- Hf5ZrC6 [C2/m], (10-1) surface: r2SCAN meta-GGA surface energy 1.84 J/m²
- MgBe2S3 [Cc], magnesium interstitial: r2SCAN with HSE06 band edges (remark: further charges may be stable) transition level below conduction band (+2/+1) 0.96 eV, transition level above valence band (+1/0) 3.61 eV, transition level below conduction band (+1/0) 0.51 eV
- CdMnIn4Se8 [P-4]: r2SCAN+rVV10 mean Bader charge (Cd) 0.77 e, mean Bader charge (Mn) 1.12 e, mean Bader charge (In) 1.12 e, mean Bader charge (Se) -0.80 e
- Ba6PI3Br2 [C2/m]: r2SCAN+rVV10 states at Fermi level with spin-orbit coupling 0.50 per eV per atom
- vacancy-ordered double perovskite cesium titanium(IV) chloride: r2SCAN+rVV10 elastic constant (C11) 23.8 GPa, elastic constant (C12) 12.1 GPa, elastic constant (C44) 10.6 GPa
- Tb2S3 (terbium sesquisulfide) [Pnma], substitutional hafnium impurity at the terbium site, 4c lattice site at (0.01, 0.25, 0.19) in reduced coordinates: r2SCAN with HSE06 band edges (remark: 4f levels left out) transition level above valence band (+1/0) 1.30 eV, transition level below conduction band (+1/0) 0.02 eV
- TlHfS2Cl [P2_1/m]: GGA-PBEsol (remark: doubtful) static dielectric constant 24.4
- Cs2KScBr6 [Fm-3m]: r2SCAN+rVV10 mean Bader basin volume (Cs) 42.6 Å³, mean Bader basin volume (K) 19.1 Å³, mean Bader basin volume (Sc) 10.1 Å³, mean Bader basin volume (Br) 41.9 Å³
- Cs7Au5O2 [Immm]: r2SCAN meta-GGA mean electron effective mass 0.44 electron masses
- Sc3AsTe2 [C2/c]: r2SCAN meta-GGA bulk modulus 72 GPa
- AgSO3 (silver dithionate) [P2_1/c]: r2SCAN meta-GGA electron mass (at 3° from [10−1]) 0.71 m_e, electron mass (at 23° from the normal to the bc plane) 2.1 m_e, electron mass (along b) 2.7 m_e
- vacancy-ordered double perovskite cesium hexabromotellurate [Fm-3m], conduction electrons: HSE06+SOC highest power factor over relaxation time (300 K) 11 ×10¹⁰ W/(m K² s), highest power factor over relaxation time (600 K) 26 ×10¹⁰ W/(m K² s), highest power factor over relaxation time (900 K) 34 ×10¹⁰ W/(m K² s)
- Mg7In2(11-20) surface [P-31m], 5.5 Å thick film: MS0 (remark: doubtful: the cells may differ in a second way, such as a distortion that only some of them made, so their differences needn't come from the stated change) work function 3.79 eV
- CaMg3In2 [C2/m]: r2SCAN meta-GGA permittivity at 633 nm (ε1) -14, permittivity at 633 nm (ε2) 29
- ScNiRhSi2 [I-4m2]: r2SCAN meta-GGA bulk modulus 165 GPa
- ordered SnTe0.25S1.75 [P3m1], two-dimensional (2D) nanosheet, thickness of 2 layers: PET-OMat-S+D3(BJ) (machine-learned potential) cleavage energy 0.33 J/m²
- Pd4Ag3Ga(100) surface [I4/mmm], 6.2 Å thick film: HSEsol work function 4.82 eV
- LaSc2Ag [P4mm]: r2SCAN meta-GGA plasma frequency 2.88 eV, rms Fermi velocity 3.42 ×10⁵ m/s, resistivity times mean free path 21.7 ×10⁻¹⁶ Ω m², lowest plasma frequency 1.70 eV, highest plasma frequency 3.31 eV, resistivity times mean free path along best axis 16.6 ×10⁻¹⁶ Ω m²
- F-43m ZnSe (110) covered by Fd-3m Ge (110): r2SCAN+rVV10 valence offset (film less substrate) 1.36 eV [lab value: the interface of Ge with ZnSe: valence band offset 1.44 eV (Ge's edge is the higher, Ge overlayer on cleaved ZnSe, photoemission)]
- Ta3VW [C2/m]: r2SCAN meta-GGA calculated band gap 0.00 eV
- C10H13NO5 [P-1]: r2SCAN+rVV10 energy above hull 152 meV/atom, cohesive energy 4.81 eV/atom, density 1.52 g/cm³
- wadsleyite (dimagnesium silicate) [Imma], p-type conduction: r2SCAN+SOC Seebeck coefficient at 900 K (doping 1e+18 per cm³) 767 μV/K, Seebeck coefficient at 900 K (doping 1e+19 per cm³) 569 μV/K, Seebeck coefficient at 900 K (doping 1e+20 per cm³) 370 μV/K, Seebeck coefficient at 900 K (doping 1e+21 per cm³) 170 μV/K
- CaPtZnGe2 [I-4m2]: r2SCAN meta-GGA states at the Fermi level per eV per atom of its element (Ca 3d) 0.27, states at the Fermi level per eV per atom of its element (Pt 5d) 0.32, states at the Fermi level per eV per atom of its element (Zn 3d) 0.016, states at the Fermi level per eV per atom of its element (Ge 4s) 0.039, states at the Fermi level per eV per atom of its element (Ge 4p) 0.35
- gamma-brass Au9In4, +3% biaxial strain parallel to (001): BEEF-vdW calculated band gap 0.00 eV
- Ni2FeRhO6 [R3], temperature: 600 K: r2SCAN+U frequency below which heat is carried (50%) 86 cm-1, frequency below which heat is carried (90%) 207 cm-1
- HfZr2Ir2In3 [Amm2]: r2SCAN meta-GGA electrons per atom (filled shells, In 5s) 1.1, band centre from the Fermi level (filled shells, In 5s) -6.26 eV, electrons per atom (filled shells, In 5p) 2.3, band centre from the Fermi level (filled shells, In 5p) -3.16 eV
- SrGe2Se3 [Immm]: HSE06 hybrid DFT calculated band gap 1.35 eV
- γ-MoC [P-6m2], Sn substituting for Mo, 1 in 18: r2SCAN meta-GGA density of states within about 0.4 eV of the Fermi level 0.277 states/eV per atom
- C4H8CuN2O6 [P21/c]: HSE06 hybrid DFT sizes of the largest moments within atomic spheres (Cu) 0.78 μB
- Ho2S3 [P21/m]: r2SCAN shifted to the HSE06 gap refractive index at long wavelengths 2.45, electronic permittivity 5.98, refractive index at 589 nm 2.59, birefringence at long wavelengths 0.030, birefringence at 589 nm 0.045, onset of direct absorption at 1 per μm 3.06 eV
- C10H15NO2S [P21]: HSE06 hybrid DFT calculated band gap 6.14 eV
- Ca2CdZn2S5 [I-4m2]: r2SCAN meta-GGA formation energy -1.35 eV per atom